DFT (r2SCAN) predicts that orthorhombic Ge2 Hf1 Pt4 Sc1 (space group Amm2) has an electrons per atom (filled shells, Ge 4s) of 1.4, a band centre from the Fermi level (filled shells, Ge 4s) of -10.00 eV, an electrons per atom (filled shells, Ge 4p) of 3.0 and a band centre from the Fermi level (filled shells, Ge 4p) of -4.72 eV.
DFT (r2SCAN) predicts that tetragonal Au3 Ge4 Rh1 Sr2 (space group P-4m2) has an electrons per atom (filled shells, Ge 4p) of 3.1 and a band centre from the Fermi level (filled shells, Ge 4p) of -3.37 eV.
DFT (r2SCAN) gives triclinic Ba2 Li2 O40 P12 Pb7 (space group P-1) an electrons per atom (filled shells, P 3p) of 1.1, a band centre from the valence band top (filled shells, P 3p) of -5.46 eV, an electrons per atom (filled shells, O 2p) of 5.0 and a band centre from the valence band top (filled shells, O 2p) of -2.92 eV.
r2SCAN+U predicts that orthorhombic Fe1 In1 O3 (space group Pnma) has an electrons per atom (filled shells, O 2p) of 5.0 and a band centre from the valence band top (filled shells, O 2p) of -2.76 eV.
DFT (r2SCAN) gives tetragonal Ge1 Rh4 Sc3 (space group P4/mmm) an electrons per atom (filled shells, Sc 3d) of 1.8, a band centre from the Fermi level (filled shells, Sc 3d) of -2.98 eV, an electrons per atom (filled shells, Rh 4d) of 8.4, a band centre from the Fermi level (filled shells, Rh 4d) of -3.07 eV, an electrons per atom (filled shells, Ge 4s) of 1.4 and a band centre from the Fermi level (filled shells, Ge 4s) of -9.81 eV.
r2SCAN+U+rVV10 gives orthorhombic Br1 I1 Ti1 (space group Pmn2₁) an electrons per atom (filled shells, Ti 3d) of 2.7, a band centre from the valence band top (filled shells, Ti 3d) of -1.10 eV, an electrons per atom (filled shells, I 5p) of 5.4, a band centre from the valence band top (filled shells, I 5p) of -2.93 eV, an electrons per atom (filled shells, Br 4p) of 5.5 and a band centre from the valence band top (filled shells, Br 4p) of -3.81 eV.
DFT (r2SCAN) gives tetragonal Co1 Fe2 Rh1 (space group P4/mmm) an electrons per atom (filled shells, Fe 3d) of 6.5, a band centre from the Fermi level (filled shells, Fe 3d) of -3.86 eV, an electrons per atom (filled shells, Co 3d) of 7.8, a band centre from the Fermi level (filled shells, Co 3d) of -2.95 eV, an electrons per atom (filled shells, Rh 4d) of 8.4 and a band centre from the Fermi level (filled shells, Rh 4d) of -3.61 eV.
r2SCAN+rVV10 gives rhombohedral S3 Si1 Te3 Y8 (space group R-3m) an electrons per atom (filled shells, Y 4d) of 2.2, a band centre from the Fermi level (filled shells, Y 4d) of -2.98 eV, an electrons per atom (filled shells, Si 3p) of 3.2, a band centre from the Fermi level (filled shells, Si 3p) of -2.06 eV, an electrons per atom (filled shells, Te 5s) of 1.6 and a band centre from the Fermi level (filled shells, Te 5s) of -12.48 eV.
r2SCAN+rVV10 gives monoclinic Ac2 K3 Te6 Y1 (space group C2/m) an electrons per atom (filled shells, K 3p) of 6.0, a band centre from the valence band top (filled shells, K 3p) of -13.41 eV, an electrons per atom (filled shells, Y 4d) of 1.7, an electrons per atom (filled shells, Ac 6d) of 1.9, an electrons per atom (filled shells, Ac 5f) of 0.4 and a band centre from the valence band top (filled shells, Ac 5f) of -1.92 eV.
r2SCAN+U+rVV10 predicts that Cs3CrBr6 (space group P21/c) has an electrons per atom (filled shells, Cs 5p) of 6.0, a band centre from the valence band top (filled shells, Cs 5p) of -6.70 eV, an electrons per atom (filled shells, Cr 3d) of 4.5, a band centre from the valence band top (filled shells, Cr 3d) of -1.90 eV, an electrons per atom (filled shells, Br 4p) of 5.6 and a band centre from the valence band top (filled shells, Br 4p) of -1.12 eV.
DFT (r2SCAN) gives Ni5As (space group C2/m) an electrons per atom (filled shells, Ni 3d) of 8.9, a band centre from the Fermi level (filled shells, Ni 3d) of -2.11 eV, an electrons per atom (filled shells, As 4s) of 1.7, a band centre from the Fermi level (filled shells, As 4s) of -12.82 eV, an electrons per atom (filled shells, As 4p) of 3.8 and a band centre from the Fermi level (filled shells, As 4p) of -5.85 eV.
DFT (r2SCAN) gives orthorhombic Ir6 Ti1 Zn5 (space group Immm) an electrons per atom (filled shells, Ti 3d) of 2.8, a band centre from the Fermi level (filled shells, Ti 3d) of -2.84 eV, an electrons per atom (filled shells, Ir 5d) of 8.3, a band centre from the Fermi level (filled shells, Ir 5d) of -2.52 eV, an electrons per atom (filled shells, Zn 3d) of 9.9 and a band centre from the Fermi level (filled shells, Zn 3d) of -6.88 eV.
DFT (r2SCAN) gives tetragonal As2 Ni1 Y1 (space group P4/nmm) an electrons per atom (filled shells, Y 4d) of 2.2, an electrons per atom (filled shells, Ni 3d) of 8.9, a band centre from the Fermi level (filled shells, Ni 3d) of -2.04 eV, an electrons per atom (filled shells, As 4s) of 1.6, a band centre from the Fermi level (filled shells, As 4s) of -11.43 eV and an electrons per atom (filled shells, As 4p) of 3.6.
DFT (r2SCAN) predicts that orthorhombic Ba5 Ca4 Mg2 (space group Pbam) has an electrons per atom (filled shells, Ba 5p) of 6.0 and a band centre from the Fermi level (filled shells, Ba 5p) of -14.51 eV.
DFT (r2SCAN) predicts that triclinic Ca(HSeO₃)₂·H₂O (space group P-1) has an electrons per atom (filled shells, H 1s) of 0.4, a band centre from the valence band top (filled shells, H 1s) of -6.52 eV, an electrons per atom (filled shells, Se 4p) of 2.1, a band centre from the valence band top (filled shells, Se 4p) of -4.57 eV, an electrons per atom (filled shells, O 2p) of 5.0 and a band centre from the valence band top (filled shells, O 2p) of -2.78 eV.
DFT (r2SCAN) gives orthorhombic Cu2 H3 K1 (space group Cmcm) an electrons per atom (filled shells, K 3p) of 6.0, a band centre from the valence band top (filled shells, K 3p) of -14.29 eV, an electrons per atom (filled shells, Cu 3d) of 9.8, a band centre from the valence band top (filled shells, Cu 3d) of -2.28 eV, an electrons per atom (filled shells, H 1s) of 1.4 and a band centre from the valence band top (filled shells, H 1s) of -4.53 eV.